With r2SCAN+U, we obtain for monoclinic TiMnSm2O6 (No. 14) (300 K) a lattice thermal conductivity κ_L of 3.8 W/m-K, a κ_lat without phonon-isotope scattering of 3.9 W/m-K, a lattice thermal conductivity κ_L for 100 nm grains of 2.6 W/m-K, a thermal diffusivity of the lattice of 1.4 mm²/s, a heat capacity at constant volume (C_v) of 2.74 MJ/(m³ K) and a heat-capacity-weighted mean anharmonic linewidth relative to frequency (%) of 3.2. Calculations on tetragonal Pt3Hf2 (No. 139) with r²SCAN yield a Re(ε) at 633 nm of 5.9 and an ε_2 at 633 nm of 6.5.